Computed values

cubic TiTaNbAl in #216, at the lattice parameters of TiTaMoAl by r2SCAN meta-GGA (remark: without LO-TO splitting) → ω_max(Γ) 333 cm^-1
spinel indium zinc sulfide, Zn-on-In antisite (Zn_{In}) by r²SCAN with HSE06 band edges → trap level Et − Ev (3+/-) 0.70 eV, trap depth Ec − Et (3+/-) 1.66 eV
orthorhombic Hf₂GaP in #63 by DFT (PBEsol) → lowest Γ-point phonon frequency excluding acoustic modes (imaginary reported as negative) 54.54 cm^-1
β-molybdenum monoboride by r2SCAN meta-GGA → real permittivity ε′ at 633 nm -8.5, ε2 at 633 nm 19
tetragonal ScZr₂Rh₉ in #123 by r2SCAN meta-GGA (remark: metallic, and in good metals electrons carry most of the heat) → B/G 2.02, longitudinal speed of sound 5.88 km/s, transverse wave speed cT 3.21 km/s, average speed of sound 3.58 km/s, characteristic Debye temperature Θ 432 K, lower limit of lattice thermal conductivity 1.1 W/mK
CaYCu4Si4 in P4/mmm by r2SCAN meta-GGA → mean atomic volume 16 Å³/atom
monoclinic Cs₃Ag₃Ta₂S₈ in #5 by r²SCAN+rVV10 → elastic constant C44 8.1 GPa, elastic constant C55 8.6 GPa, elastic constant C66 8.0 GPa, elastic constant C15 1.2 GPa, elastic constant C25 -0.8 GPa, elastic constant C35 2.2 GPa
Ca3PBr3 in P21/m by r²SCAN+rVV10 shifted to the HSE06 gap → computed onset–gap separation (E_onset − E_gap) 0.18 eV, direct absorption onset at α = 10 μm⁻¹ 3.36 eV, direct absorption coefficient at 589 nm 0.00 per μm, maximum theoretical PV efficiency for a 0.5-micrometer-thick absorber (direct absorption only) 6.6 %
monoclinic Sr₂ScUS₆ in #14 by r2SCAN meta-GGA → avg. Bader charge (Sr) 1.57 e, avg. Bader charge (Sc) 1.89 e, avg. Bader charge (U) 2.18 e, avg. Bader charge (S) -1.20 e
trigonal Cd₃Zn₃SeTe₅ in #156 by r2SCAN meta-GGA (remark: without LO-TO splitting) → ω_max(Γ) 218 cm^-1
hexagonal Mg₃Pt in #194 by r2SCAN meta-GGA (remark: metallic, and in good metals electrons carry most of the heat) → B/G 3.07, longitudinal speed of sound 4.33 km/s, transverse wave speed cT 2.06 km/s, average speed of sound 2.32 km/s, characteristic Debye temperature Θ 259 K, lower limit of lattice thermal conductivity 0.66 W/mK
rhombohedral Sc₄RhPd₂Zn in #166 by r2SCAN meta-GGA → worst-axis resistivity scaling figure of merit ρ0 × λ 12.1 ×10⁻¹⁶ Ω m²